First-principles data

At the r2SCAN+rVV10 level, BaZrSe3 (Pm-3m) shows a formation energy of -1.87 eV/atom.
At the DFT-r2SCAN level, BaHgGe2O6 (C2/c, no. 15) shows a formation energy of -1.84 eV/atom.